DFT results

formula  symmetry  theory  remark  result
Ge5Si  I-4m2  GFN1-xTB (tight binding)  -  unit cell volume (Z = 2) 287.2 Å³; volume per atom 23.93 Å³
Mo2SeS3  P3m1  r²SCAN+rVV10  -  unit cell volume 112.0 Å³; number of formula units Z 1
LiRhF6  R-3  r²SCAN  -  unit cell volume (hexagonal axes, Z = 3) 288.0 Å³; volume per atom 12.00 Å³
NaB2F7  P21  GGA-PBE  -  unit cell volume (Z = 2) 330.8 Å³
MgSc2SnN4  I-42m  r²SCAN  -  unit cell volume 228.0 Å³; number of atoms in the cell 16
quadruple perovskite SmCu3Mn4O12  Im-3  r²SCAN+U  -  unit cell volume (40 atoms) 385.6 Å³
HfZrO4  I41/a  PET-OMAD-S (machine-learned potential)  -  unit cell volume (24 atoms) 263.4 Å³
double perovskite Ba2CaTeO6  -  r²SCAN  -  unit cell volume (Z = 4) 593.2 Å³
Pd6Si2As  P-62m  r²SCAN  -  unit cell volume (9 atoms) 131.7 Å³
HfZrCl8  P2  PBE+D3(BJ)  doubtful  unit cell volume 274.1 Å³; number of formula units Z 1; volume per atom 27.41 Å³
TiTaN2  Pmmn  GGA-PBEsol  -  unit cell volume (Z = 2) 79.07 Å³
InGa6P3NSb3  Cm  GGA-PBEsol  -  unit cell volume (28 atoms) 626.4 Å³
CrRh2S4  Fd-3m  GGA-PBEsol  -  unit cell volume 929.0 Å³; number of atoms in the cell 56
RuCo  R-3m  GGA-PBEsol  not the ground state  unit cell volume (hexagonal axes) 71.58 Å³; number of atoms in the cell 6
Zn3SeTe2  C222  GGA-PBEsol  -  unit cell volume (24 atoms) 624.6 Å³
RuCuZn2  Fm-3m  r²SCAN  -  unit cell volume (Z = 4) 205.8 Å³; volume per atom 12.86 Å³